Computed values

When tetragonal V4RuRh4 (I4/mmm) is calculated with r2SCAN, the volume of the unit cell (18 atoms) is 245.0 Å³ and the volume per atom is 13.61 Å³. We ran r2SCAN on La2RhAgZn (P21/m) and found that its cell volume (10 atoms) is 245.5 Å³. When tetragonal CoNi4 (I4/m) is calculated with HSE06, the cell volume is 112.1 Å³ and the number of atoms in the cell is 10. When CsAg7S4 (P4/n) is calculated with r2SCAN, the unit cell volume is 1064 Å³, the number of formula units Z is 4 and the volume per atom is 22.16 Å³. When TlAgCd2Se4 (I-4) is calculated with r2SCAN, the unit cell volume is 464.8 Å³ and the number of formula units Z is 2. We ran LDA on InAl2 (P-3m1) and found that its conventional cell volume is 57.24 Å³ and its number of atoms in the cell is 3. We ran MACE-MPA-0 (machine-learned potential) on tetragonal VPd (P4/mmm) and found that its unit cell volume is 28.37 Å³ and its number of atoms in the cell is 2. We ran r2SCAN on monoclinic Tl6ClBr5 (C2/m) and found that its cell volume is 751.6 Å³ and its number of atoms in the cell is 24.